{"formula": "Li2FeP2O7", "sg": "P21", "xc": "DFT-HSE06", "calculated least direct gap [eV]": 4.18}
{"formula": "InPSeS3", "sg": "P1", "xc": "DFT-r2SCAN", "remark": "signs depend on the cell's orientation", "second-harmonic coefficient (d13) [pm/V]": -4.61, "second-harmonic coefficient (d16) [pm/V]": -3.63, "second-harmonic coefficient (d33) [pm/V]": -2.25, "second-harmonic coefficient (d12) [pm/V]": 1.99}
{"formula": "CsDyZnSe3", "sg": "Cmcm", "xc": "r²SCAN+rVV10 shifted to the HSE06 gap", "refractive index at long wavelengths": 2.30, "electronic permittivity": 5.28, "refractive index at 589 nm": 2.43, "birefringence at long wavelengths": 0.117, "birefringence at 589 nm": 0.149, "Abbe number": 13}
{"formula": "Ga4Al2As3P3", "sg": "P3m1", "xc": "DFT-HSE06", "energy of formation [eV per atom]": -0.5}
{"formula": "BaMg5In2", "sg": "Immm", "xc": "DFT-r2SCAN", "volume [Å³ per atom]": 28}
{"formula": "Mg2Cd4Se2S3Te", "sg": "Cm", "xc": "DFT-r2SCAN", "volume [Å³ per atom]": 27}
{"formula": "ZrTi2SnSe8", "sg": "C2/m", "case": "ultrathin sheet, 2L", "xc": "HSE06+D3(BJ)", "calculated band gap [eV]": 0.0}
{"formula": "Zr2Co2Cu", "sg": "Immm", "xc": "DFT-r2SCAN", "nearest neighbours (Co–Co) [Å]": 2.22, "nearest neighbours (Co–Cu) [Å]": 2.49, "nearest neighbours (Zr–Co) [Å]": 2.59}
{"formula": "CdSiAsP", "sg": "Cc", "xc": "r²SCAN + SOC", "undoped conductivity over relaxation time (best conducting, 900 K) [×10¹⁸ per Ω m s]": 0.00072, "undoped conductivity over relaxation time (second, 900 K) [×10¹⁸ per Ω m s]": 0.00066, "undoped conductivity over relaxation time (third, 900 K) [×10¹⁸ per Ω m s]": 0.00052}
{"formula": "BaAuInGe2", "sg": "I-4m2", "xc": "HSE03", "density of states within about 0.2 eV of the Fermi level [states/eV per atom]": 0.221}
{"formula": "trigonal Te(10-10) grown on rhombohedral LiNbO3(11-20)", "xc": "r²SCAN+rVV10 with HSE06 band edges", "valence offset (film less substrate) [eV]": 3.89, "conduction offset (film less substrate) [eV]": -0.737}
{"formula": "CuMgSnS4", "sg": "Imma", "xc": "DFT-r2SCAN", "mean Bader charge (Cu) [e]": 0.70, "mean Bader charge (Mg) [e]": 1.69, "mean Bader charge (Sn) [e]": 1.66, "mean Bader charge (S) [e]": -1.01}
{"formula": "PtSiSb", "sg": "Pbca", "case": "free holes", "xc": "r²SCAN + SOC", "remark": "The undoped crystal's own electrons and holes change the coefficient by 10 μV/K or more up to 10¹⁸ per cm³ at 300 K, up to 10¹⁹ at 600 K and up to 10²⁰ at 900 K, and the second set's often at heavier doping and lower temperature too. Those values hang on the gap, and on giving electrons and holes the same relaxation time. HSE06 gives these bands a gap of 0.40 eV", "Seebeck coefficient at 300 K (doping 1e+18 per cm³) [μV/K]": 453, "Seebeck coefficient at 300 K (doping 1e+19 per cm³) [μV/K]": 312, "Seebeck coefficient at 300 K (doping 1e+20 per cm³) [μV/K]": 153, "Seebeck coefficient at 300 K (doping 1e+21 per cm³) [μV/K]": 44}
{"formula": "CaAsO2Cl", "sg": "P21/m", "xc": "DFT-r2SCAN", "energy above hull [meV/atom]": 33, "cohesive energy [eV/atom]": 4.56, "density [g/cm³]": 3.38}
{"formula": "Sr2Zr2N5", "sg": "P4/mmm", "xc": "DFT-r2SCAN", "energy of formation [eV per atom]": -1.0}
{"formula": "ScMgHfNb2Al5", "sg": "R-3m", "xc": "DFT-PBEsol", "bulk modulus [GPa]": 114}